Computed values

With HSE06 + spin-orbit coupling, we obtain for p-type carriers in Ge3LaTi in P6_3/mmc, No. 194 a (S²σ/τ)_max at T = 300 K of 0.010 ×10¹⁰ W/(m K² s).

With r2SCAN, we obtain for the Ca5In6Mg(001) surface in Immm, No. 71 (outermost layer Ca, subsurface CaIn2) a vertical relaxation of surface calcium (negative towards the centre of the slab) of -0.04 angstrom.

With HSE06 + spin-orbit coupling, we obtain for p-type carriers in MgS2Zn in R3m, No. 160 a thermopower at 600 K for a doping level of 1e+18 cm⁻³ of 711 μV/K, a thermopower at 600 K for a doping level of 1e+19 cm⁻³ of 513 μV/K, a thermopower at 600 K for a doping level of 1e+20 cm⁻³ of 319 μV/K and a thermopower at 600 K for a doping level of 1e+21 cm⁻³ of 148 μV/K.

With LDA (VWN), we obtain for rock-salt NiO (remark: not the ground state) a magnetic moment per atom of 0.00 μB per atom.

With r²SCAN+rVV10, we obtain for Bi2Sr2Te5 in P-3m1, No. 164 an ab-plane effective electron mass of 0.20 m₀ and a m_e* along c of 0.70 m₀.

Calculations on AuGeLa2 in Fm-3m, No. 225 with r2SCAN yield a La spin moment magnitude (with SOC) of 0.19 μ_B and a net spin magnetisation including spin-orbit coupling of 0.80 μB per formula unit.

With r²SCAN+U, we obtain for Cu3MnO6 in Cmmm, No. 65 a shear modulus of 63.6 GPa, an E of 171 GPa, a lateral contraction ratio ν of 0.35, a density of 5.74 g/cm3, a bulk modulus of elasticity of 181 GPa and a universal anisotropic index of 1.0.

With PBEsol+D3(BJ), we obtain for As2AuCs4Cu in C2/m, No. 12 a mean atomic volume of 30.5 A^3/atom.